Computed values

1. La4Au5Ge2 (lanthanum gold germanide) in #10: r2SCAN meta-GGA field gradient Vzz (Ge) -6.34 ×10²¹ V/m², field gradient's asymmetry (Ge) 0.64, quadrupole coupling size (Ge) 30.0 MHz, highest NQR line (Ge) 4.83 MHz
2. Li4MnAlO6 in C2: r2SCAN+U field gradient Vzz (Mn) 0.83 ×10²¹ V/m², field gradient's asymmetry (Mn) 0.08, quadrupole coupling size (Mn) 6.59 MHz, highest NQR line (Mn) 1.98 MHz, field gradient Vzz (Al) 0.25 ×10²¹ V/m², field gradient's asymmetry (Al) 0.52
3. Rb2SrZn2S4 (rubidium strontium zinc sulfide) in #12: r2SCAN+rVV10 field gradient Vzz (Rb) -1.36 ×10²¹ V/m², field gradient's asymmetry (Rb) 0.14, quadrupole coupling size (Rb) 4.38 MHz, highest NQR line (Rb) 2.20 MHz, field gradient Vzz (Sr) 8.30 ×10²¹ V/m², field gradient's asymmetry (Sr) 0.16
4. MnTiF6·6H2O in #148: r2SCAN+U+rVV10 field gradient Vzz (Mn) -0.35 ×10²¹ V/m², field gradient's asymmetry (Mn) 0.00, quadrupole coupling size (Mn) 2.77 MHz, highest NQR line (Mn) 0.832 MHz, field gradient Vzz (Ti) 0.32 ×10²¹ V/m², field gradient's asymmetry (Ti) 0.00
5. Sr-Rh-Au-In compound Sr2RhAu3In4 in #115: r2SCAN meta-GGA field gradient Vzz (Sr) 0.92 ×10²¹ V/m², field gradient's asymmetry (Sr) 0.25, quadrupole coupling size (Sr) 6.76 MHz, highest NQR line (Sr) 1.12 MHz
6. V6GeSb in #200: r2SCAN meta-GGA field gradient Vzz (V) 1.22 ×10²¹ V/m², field gradient's asymmetry (V) 0.23, quadrupole coupling size (V) 1.54 MHz, highest NQR line (V) 0.328 MHz, field gradient Vzz (Ge) 0.00 ×10²¹ V/m², field gradient Vzz (Sb) 0.00 ×10²¹ V/m²
7. Sc2Ru5B2Sb in #127: r2SCAN meta-GGA field gradient Vzz (Sc) -2.31 ×10²¹ V/m², field gradient's asymmetry (Sc) 0.33, quadrupole coupling size (Sc) 12.3 MHz, highest NQR line (Sc) 2.61 MHz, field gradient Vzz (B) 0.09 ×10²¹ V/m², field gradient's asymmetry (B) 0.17
8. Ba4PdSi3 (barium palladium silicide) in #25: r2SCAN meta-GGA field gradient Vzz (Pd) -10.8 ×10²¹ V/m², field gradient's asymmetry (Pd) 0.49, quadrupole coupling size (Pd) 173 MHz, highest NQR line (Pd) 49.8 MHz
9. Ti-Fe-Pt compound Ti4Fe3Pt in #123: r2SCAN meta-GGA field gradient Vzz (Ti) -0.04 ×10²¹ V/m², quadrupole coupling size (Ti) 0.245 MHz
10. Fr2KAm2Si4O14 in #65: r2SCAN meta-GGA field gradient Vzz (Si) 2.39 ×10²¹ V/m², field gradient's asymmetry (Si) 0.89
11. LaRh6Ge3As in P-6m2: r2SCAN meta-GGA field gradient Vzz (La) -5.19 ×10²¹ V/m², field gradient's asymmetry (La) 0.00, quadrupole coupling size (La) 25.9 MHz, highest NQR line (La) 5.54 MHz, field gradient Vzz (Ge) 8.09 ×10²¹ V/m², field gradient's asymmetry (Ge) 0.40
12. W-Rh compound WRh5 in #65: r2SCAN meta-GGA field gradient Vzz (W) 5.34 ×10²¹ V/m², field gradient's asymmetry (W) 0.66
13. Ti2Co4GaGe (titanium cobalt gallium germanide) in #166: r2SCAN meta-GGA field gradient Vzz (Ti) 0.03 ×10²¹ V/m², field gradient Vzz (Ga) 0.10 ×10²¹ V/m², field gradient's asymmetry (Ga) 0.00, quadrupole coupling size (Ga) 0.418 MHz, highest NQR line (Ga) 0.209 MHz, field gradient Vzz (Ge) -0.35 ×10²¹ V/m²
14. Tl2SeS4 in #12: r2SCAN+rVV10 field gradient Vzz (Tl) -7.63 ×10²¹ V/m², field gradient's asymmetry (Tl) 0.12, field gradient Vzz (Se) -67.0 ×10²¹ V/m², field gradient's asymmetry (Se) 0.03, field gradient Vzz (S) 20.2 ×10²¹ V/m², field gradient's asymmetry (S) 0.83
15. Ba4InIrO8 (barium indium iridium oxide) in #65: r2SCAN meta-GGA field gradient Vzz (In) -17.3 ×10²¹ V/m², field gradient's asymmetry (In) 0.03, quadrupole coupling size (In) 322 MHz, highest NQR line (In) 53.7 MHz
16. NaRuMo2O8 (sodium ruthenium molybdenum oxide) in #12: r2SCAN+U field gradient Vzz (Na) 0.70 ×10²¹ V/m², field gradient's asymmetry (Na) 0.87, quadrupole coupling size (Na) 1.75 MHz, highest NQR line (Na) 0.978 MHz, field gradient Vzz (Ru) -19.1 ×10²¹ V/m², field gradient's asymmetry (Ru) 0.00
17. CoIrTe4 (cobalt iridium telluride) in #10: r2SCAN+rVV10 field gradient Vzz (Co) 2.38 ×10²¹ V/m², field gradient's asymmetry (Co) 0.30, quadrupole coupling size (Co) 24.1 MHz, highest NQR line (Co) 5.13 MHz
18. Ba-Pd-Zn compound BaPd2Zn2 in #139: r2SCAN meta-GGA field gradient Vzz (Ba) -9.79 ×10²¹ V/m², field gradient's asymmetry (Ba) 0.00, quadrupole coupling size (Ba) 55.9 MHz, highest NQR line (Ba) 27.9 MHz, field gradient Vzz (Pd) 7.64 ×10²¹ V/m², field gradient's asymmetry (Pd) 0.00
19. YScBiTe (yttrium scandium bismuth telluride) in #160: r2SCAN+rVV10 field gradient Vzz (Bi) 5.85 ×10²¹ V/m², field gradient's asymmetry (Bi) 0.00, quadrupole coupling size (Bi) 59.7 MHz, highest NQR line (Bi) 9.95 MHz, field gradient Vzz (Te) 0.32 ×10²¹ V/m², field gradient's asymmetry (Te) 0.00
20. C16H12N8Zn in #15: r2SCAN+rVV10 field gradient Vzz (Zn) -4.69 ×10²¹ V/m², field gradient's asymmetry (Zn) 0.15, quadrupole coupling size (Zn) 13.8 MHz, highest NQR line (Zn) 4.13 MHz
21. Hf-Zr-Zn-Ga compound Hf3ZrZnGa11 in #99: r2SCAN meta-GGA field gradient Vzz (Zr) 0.21 ×10²¹ V/m², field gradient's asymmetry (Zr) 0.00, quadrupole coupling size (Zr) 0.912 MHz, highest NQR line (Zr) 0.274 MHz, field gradient Vzz (Zn) 5.14 ×10²¹ V/m², field gradient's asymmetry (Zn) 0.00
22. Na2Ag2CdCl6 (sodium silver cadmium chloride) in #12: r2SCAN meta-GGA field gradient Vzz (Cd) -5.01 ×10²¹ V/m², field gradient's asymmetry (Cd) 0.19
23. FeCoP (iron cobalt phosphide) in #189: r2SCAN meta-GGA field gradient Vzz (Fe) -1.38 ×10²¹ V/m², field gradient's asymmetry (Fe) 0.05, field gradient Vzz (Co) 7.38 ×10²¹ V/m², field gradient's asymmetry (Co) 0.91, quadrupole coupling size (Co) 75.0 MHz, highest NQR line (Co) 14.6 MHz
24. K2U3TaO12 (potassium uranium tantalum oxide) in #12: r2SCAN+U field gradient Vzz (K) -0.50 ×10²¹ V/m², field gradient's asymmetry (K) 0.56, quadrupole coupling size (K) 0.726 MHz, highest NQR line (K) 0.382 MHz, field gradient Vzz (Ta) -6.73 ×10²¹ V/m², field gradient's asymmetry (Ta) 0.52